KNbO<sub>8</sub>V<sub>2</sub> in Pnma; r2SCAN; abs(C<sub>Q</sub>) for Nb: 15.1 MHz; frequency of the uppermost Nb NQR line: 2.42 MHz
Ca<sub>2</sub>SrZn in Immm; r2SCAN; abs(C<sub>Q</sub>) for Ca: 1.41 MHz; frequency of the uppermost Ca NQR line: 0.302 MHz; EFG tensor eigenvalue V<sub>zz</sub> for Zn: -2.52 ×10²¹ V/m²; asymmetry parameter of the electric field gradient at Zn: 0.54; abs(C<sub>Q</sub>) for Zn: 7.44 MHz; frequency of the uppermost Zn NQR line: 2.12 MHz
SrLa2In9 in P4/mmm; r2SCAN; abs(C<sub>Q</sub>) for La: 2.01 MHz; frequency of the uppermost La NQR line: 0.430 MHz
Ga<sub>2</sub>MgSc<sub>3</sub> in P4/mmm; r2SCAN; abs(C<sub>Q</sub>) for Ga: 6.03 MHz; frequency of the uppermost Ga NQR line: 3.02 MHz
Y3PdPt2InSn2 in Amm2; r2SCAN; abs(C<sub>Q</sub>) for In: 117 MHz; frequency of the uppermost In NQR line: 19.5 MHz; EFG tensor eigenvalue V<sub>zz</sub> for Sn: -6.86 ×10²¹ V/m²; asymmetry parameter of the electric field gradient at Sn: 0.32
LaSi<sub>3</sub>V in P6<sub>3</sub>/mmc; r2SCAN; abs(C<sub>Q</sub>) for V: 1.15 MHz; frequency of the uppermost V NQR line: 0.247 MHz; EFG tensor eigenvalue V<sub>zz</sub> for Si: 1.12 ×10²¹ V/m²; asymmetry parameter of the electric field gradient at Si: 0.89
As<sub>2</sub>OSr<sub>4</sub> in I4/mmm; r2SCAN+rVV10; abs(C<sub>Q</sub>) for O: 2.88 MHz; frequency of the uppermost O NQR line: 0.864 MHz
Au<sub>2</sub>CaGaGe in P4/nmm; r2SCAN; abs(C<sub>Q</sub>) for Ga: 7.96 MHz; frequency of the uppermost Ga NQR line: 3.98 MHz; EFG tensor eigenvalue V<sub>zz</sub> for Ge: 1.04 ×10²¹ V/m²; asymmetry parameter of the electric field gradient at Ge: 0.00; abs(C<sub>Q</sub>) for Ge: 4.91 MHz; frequency of the uppermost Ge NQR line: 0.819 MHz
BaGa<sub>2</sub>Se<sub>4</sub> in Cccm; r2SCAN+rVV10; abs(C<sub>Q</sub>) for Ga: 7.28 MHz; frequency of the uppermost Ga NQR line: 3.69 MHz
LaMg<sub>10</sub>Sr in Pmmm; r2SCAN; abs(C<sub>Q</sub>) for La: 6.17 MHz; frequency of the uppermost La NQR line: 1.32 MHz
CrSe<sub>3</sub>V in P2<sub>1</sub>/m; r2SCAN; abs(C<sub>Q</sub>) for V: 3.55 MHz; frequency of the uppermost V NQR line: 0.734 MHz
C24H20BRb in I-42m; r2SCAN+rVV10; abs(C<sub>Q</sub>) for B: 0.040 MHz; frequency of the uppermost B NQR line: 0.020 MHz